Computed values

## LiMnTe2 in P3m1
r²SCAN+rVV10 results
conventional cell volume (Z = 1): 118.7 Å³

## NaCrF3 in P-1
DFT-PBE results
conventional cell volume: 272.8 Å³
number of atoms in the cell: 20

## AlInN2 in P3m1
DFT-PBEsol results
conventional cell volume: 103.3 Å³
number of formula units Z: 2
volume per atom: 12.91 Å³

## ordered W0.5Mo0.5Te2 in Amm2
r²SCAN+rVV10 results
conventional cell volume: 317.4 Å³
number of atoms in the cell: 12